Compound  Symmetry  Case  Functional  Remark  Result
ordered Hf0.5Zr0.5O2  Pc  zirconium vacancy complexed with the hydrogen interstitial, ordered arrangement of the alloy atoms  PBE0  the host may rearrange around v_Zr–H_i(+1); the host may rearrange around v_Zr–H_i(0)  (+1/0) charge transition level above the VBM 1.69 eV
Rh2BaSi9  C2/c  hydrogen interstitial  DD-RSH-CAM  -  (+1/0) charge transition level above the VBM 0.17 eV; (+1/0) charge transition level below the CBM 0.00 eV
Dy2OS2  Pnma  magnesium atom occupying a dysprosium lattice site, Wyckoff site 4c, atomic coordinates 0.16, 0.25, 0.76  DD-RSH-CAM  further charges may be stable; 4f levels left out  (0/-1) charge transition level above the VBM 0.60 eV; (0/-1) charge transition level below the CBM 3.00 eV
Zr2WO4(PO4)2  Pbcn  W vacancy  r2SCAN with HSE06 band edges  -  (-1/-2) charge transition level above the VBM 3.58 eV; (-1/-2) charge transition level below the CBM 1.69 eV; (-2/-3) charge transition level above the VBM 4.19 eV; (-2/-3) charge transition level below the CBM 1.09 eV
PdCa2O4  Pbam  oxygen interstitial  r2SCAN with HSE06 band edges  further charges may be stable  (0/-1) charge transition level above the VBM 1.84 eV; (0/-1) charge transition level below the CBM 0.60 eV
Ruddlesden-Popper Ti2Ca3O7  -  titanium vacancy  r2SCAN with HSE06 band edges  further charges may be stable  (+4/+2) charge transition level above the VBM 1.17 eV; (+4/+2) charge transition level below the CBM 2.89 eV; (+2/+1) charge transition level above the VBM 1.29 eV; (+2/+1) charge transition level below the CBM 2.77 eV; (+1/0) charge transition level above the VBM 1.41 eV; (+1/0) charge transition level below the CBM 2.65 eV
Bi2Se3  C2/m  nickel atom occupying a bismuth lattice site, atomic position 4i: 0.02, 0, 0.29  r2SCAN+rVV10 with HSE06 band edges  -  (+1/0) charge transition level above the VBM 0.09 eV; (+1/0) charge transition level below the CBM 0.76 eV; (0/-1) charge transition level above the VBM 0.41 eV; (0/-1) charge transition level below the CBM 0.43 eV
VBa2N3  Cmce  hydrogen interstitial  DD-RSH-CAM  -  (+1/0) charge transition level above the VBM 1.91 eV
tungstenite (WS2)  P63/mmc  nitrogen atom occupying a sulfur lattice site  r2SCAN+rVV10 with HSE06 band edges  -  (0/-1) charge transition level above the VBM 0.16 eV; (0/-1) charge transition level below the CBM 1.42 eV
La2SiO4Se  Pbcm  nitrogen atom occupying an oxygen lattice site, at (0.45, 0.23, 0.62) on a 8e lattice site  DD-RSH-CAM  -  (+1/-1) charge transition level above the VBM 0.98 eV; (+1/-1) charge transition level below the CBM 3.43 eV
Sr2MgWO6  I4/m  Mg on Sr's site  r2SCAN with HSE06 band edges  further charges may be stable  (+2/0) charge transition level above the VBM 0.82 eV; (+2/0) charge transition level below the CBM 3.63 eV
AgMoO2(PO4)  P21/c  interstitial Ag  HSE06  further charges may be stable  (+1/0) charge transition level above the VBM 2.71 eV; (+1/0) charge transition level below the CBM 0.65 eV
Mg6SeS5  C2/m  fluorine atom occupying a sulfur lattice site, Wyckoff site 4h, x = 0, y = 0.17, z = 0.5  r2SCAN with HSE06 band edges  further charges may be stable  (+1/-1) charge transition level above the VBM 3.51 eV; (+1/-1) charge transition level below the CBM 0.03 eV
HfMo2O8  P-31c  O vacancy, site 12i at 0.16 0.5 0.13  r2SCAN+rVV10 with HSE06 band edges  further charges may be stable  (+2/+1) charge transition level above the VBM 3.16 eV; (+2/+1) charge transition level below the CBM 1.51 eV
chalcopyrite InAgSe2  I-42d  silver vacancy  HSE06  -  (0/-1) charge transition level above the VBM 0.05 eV; (0/-1) charge transition level below the CBM 0.88 eV
Sr3Ba3Sb2N2  P63/mmc  strontium vacancy  r2SCAN+rVV10 with HSE06 band edges  further charges may be stable  (0/-1) charge transition level above the VBM 0.00 eV; (0/-1) charge transition level below the CBM 1.34 eV; (-1/-2) charge transition level above the VBM 0.02 eV; (-1/-2) charge transition level below the CBM 1.33 eV
alpha-Si3N4  -  boron atom occupying a nitrogen lattice site, Wyckoff site 2a, x = 0, y = 0, z = 0.29  r2SCAN with HSE06 band edges  -  (+2/+1) charge transition level above the VBM 0.11 eV; (+2/+1) charge transition level below the CBM 6.02 eV; (+1/0) charge transition level above the VBM 0.74 eV; (+1/0) charge transition level below the CBM 5.40 eV; (0/-1) charge transition level above the VBM 3.91 eV; (0/-1) charge transition level below the CBM 2.22 eV
melt-quenched amorphous In2O3  -  oxygen vacancy, averaged over sites  HSE06  this method failed its lab check; a learned potential made the glass; often metastable  (+2/0) charge transition level above the VBM 2.74 eV; (+2/0) charge transition level below the CBM -0.57 eV
melt-quenched amorphous HfO2  -  lead atom occupying a hafnium site, averaged over sites  HSE06  this method failed its lab check; a learned potential made the glass  (+1/0) charge transition level above the VBM 0.79 eV; (+1/0) charge transition level below the CBM 4.86 eV; (0/-1) charge transition level above the VBM 2.85 eV; (0/-1) charge transition level below the CBM 2.80 eV; (-1/-2) charge transition level above the VBM 2.18 eV; (-1/-2) charge transition level below the CBM 3.48 eV
Ti2BaO5  Pnma  niobium atom occupying a titanium lattice site, Wyckoff site 4c, atomic coordinates 0.27, 0.25, 0.9  DD-RSH-CAM  -  (+1/0) charge transition level above the VBM 4.68 eV; (+1/0) charge transition level below the CBM 1.34 eV; (0/-1) charge transition level above the VBM 5.71 eV; (0/-1) charge transition level below the CBM 0.31 eV
sperrylite (PtAs2)  -  hydrogen interstitial  r2SCAN with HSE06 band edges  -  (+1/0) charge transition level above the VBM 0.61 eV; (+1/0) charge transition level below the CBM 0.00 eV
Gd2S3-type Y2O3  Pnma  calcium atom occupying an yttrium lattice site, Wyckoff site 4c, atomic coordinates 0.18, 0.25, 0.2  r2SCAN with HSE06 band edges  -  (0/-1) charge transition level above the VBM 0.87 eV; (0/-1) charge transition level below the CBM 3.41 eV
PtBaCl6  C2/c  potassium atom occupying a barium lattice site  r2SCAN+rVV10 with HSE06 band edges  further charges may be stable  (0/-1) charge transition level above the VBM 0.97 eV; (0/-1) charge transition level below the CBM 2.13 eV
ZnNaP  P4/nmm  oxygen atom occupying a phosphorus lattice site  r2SCAN with HSE06 band edges  further charges may be stable  (+1/-1) charge transition level above the VBM 1.27 eV; (+1/-1) charge transition level below the CBM 0.50 eV
Ga2CaSe4  I422  selenium interstitial  r2SCAN+rVV10 with HSE06 band edges  -  (+2/+1) charge transition level above the VBM 1.29 eV; (+2/+1) charge transition level below the CBM 1.33 eV; (+1/0) charge transition level above the VBM 1.95 eV; (+1/0) charge transition level below the CBM 0.67 eV; (0/-1) charge transition level above the VBM 2.05 eV; (0/-1) charge transition level below the CBM 0.57 eV
BaTe2O6  Cmcm  hydrogen interstitial  r2SCAN with HSE06 band edges  further charges may be stable  (+1/-1) charge transition level above the VBM 2.43 eV; (+1/-1) charge transition level below the CBM 0.90 eV
Zn2GeSiN4  I-4  silicon vacancy  r2SCAN with HSE06 band edges  further charges may be stable  (+1/0) charge transition level above the VBM 2.05 eV; (+1/0) charge transition level below the CBM 1.95 eV; (0/-2) charge transition level above the VBM 3.07 eV; (0/-2) charge transition level below the CBM 0.93 eV; (-2/-3) charge transition level above the VBM 3.31 eV; (-2/-3) charge transition level below the CBM 0.69 eV
K2TeI6  P21/c  iodine vacancy, at (0.16, 0.0, 0.25) on a 4e lattice site  DD-RSH-CAM  -  (+1/0) charge transition level above the VBM 1.34 eV; (+1/0) charge transition level below the CBM 1.35 eV; (0/-1) charge transition level above the VBM 1.86 eV; (0/-1) charge transition level below the CBM 0.84 eV
ZrOTe  P4/nmm  nitrogen atom occupying an oxygen lattice site  r2SCAN+rVV10 with HSE06 band edges  -  (0/-1) charge transition level above the VBM 0.02 eV; (0/-1) charge transition level below the CBM 1.27 eV
In4Bi3S10  P-1  arsenic atom occupying a sulfur lattice site, atomic position 2i: 0.37, 0.52, 0.9  r2SCAN with HSE06 band edges  -  (+3/-1) charge transition level above the VBM 0.51 eV; (+3/-1) charge transition level below the CBM 1.07 eV
melt-quenched amorphous La2Si2O7  -  tantalum atom occupying a lanthanum site, averaged over sites  HSE06  this method failed its lab check; a learned potential made the glass  (+2/+1) charge transition level above the VBM 3.97 eV; (+2/+1) charge transition level below the CBM 1.87 eV; (+1/0) charge transition level above the VBM 4.62 eV; (+1/0) charge transition level below the CBM 1.21 eV; (0/-1) charge transition level above the VBM 4.84 eV; (0/-1) charge transition level below the CBM 1.00 eV
trigonal Te  -  hydrogen interstitial  HSE06  -  (+1/0) charge transition level above the VBM 0.56 eV; (0/-1) charge transition level above the VBM 0.61 eV